Calculated properties

With DFT (LDA), we obtain for Sc2ZrAg (space group Fm-3m, no. 225) a net magnetic moment of 1.87 μB/formula unit.
Calculations on bismuth oxide fluoride (space group P-43m, no. 215) with DFT-PBEsol yield a total spin moment per formula unit of 0.00 μB.
Calculations on Ca3Tc4Ru2Si6 (space group I4/mmm) with DFT (r2SCAN) yield a magnetic moment per formula unit of 0.00 μB.
With DFT (r2SCAN), we obtain for Sc4Tc2AlSi (space group P4/mmm, no. 123) a magnetic moment of 0.00 μB per formula unit.